optB88-vdW gives tetragonal SnMg3O4 [P-4m2] a min. optical phonon freq. at Γ (imag. as negative) of -48.99 cm-1. LDA gives WC-type NbN a min. optical phonon freq. at Γ (imag. as negative) of 534.9 cm-1. SevenNet-0 (machine-learned potential) gives tetragonal CoCuAl [P4/nmm] a min. optical phonon freq. at Γ (imag. as negative) of 99.56 cm-1. PET-OMat-S (machine-learned potential) predicts that hexagonal SrPt5 [P6/mmm] has a min. optical phonon freq. at Γ (imag. as negative) of 64.44 cm-1. PBEsol predicts that cubic MgHfNiZn [F-43m] (on the lattice of MgHfPtZn) has a min. optical phonon freq. at Γ (imag. as negative) of 92.28 cm-1. PBEsol gives monoclinic ScYAl2N4 [P2/m] a min. optical phonon freq. at Γ (imag. as negative) of 123.5 cm-1. LDA predicts that AlB2-type ZrB2 [P6/mmm] has a min. optical phonon freq. at Γ (imag. as negative) of 468.4 cm-1. r2SCAN gives Rb2P2SO5 [Imm2] a min. optical phonon freq. at Γ (imag. as negative) of -62.15 cm-1, a mean high-frequency relative permittivity of 2.322 and a long-wavelength index of refraction (isotropic average) of 1.524. r2SCAN gives trigonal InGa3PSb3 [P3m1] (on the lattice of InGa3PAs3) a min. optical phonon freq. at Γ (imag. as negative) of -26.42 cm-1. HSE06 predicts that AlB2-type HfB2 (+1.5% biaxial strain in the (10-10) plane) has a min. optical phonon freq. at Γ (imag. as negative) of 429.9 cm-1. SevenNet-0+D3(BJ) (machine-learned potential) predicts that hexagonal CsCdCO3F [P-6m2] has a min. optical phonon freq. at Γ (imag. as negative) of -237.8 cm-1. PBEsol gives monoclinic GaSc2InN4 [P2/m] a min. optical phonon freq. at Γ (imag. as negative) of 90.80 cm-1, a mean high-frequency relative permittivity of 9.148 and a long-wavelength index of refraction (isotropic average) of 3.025.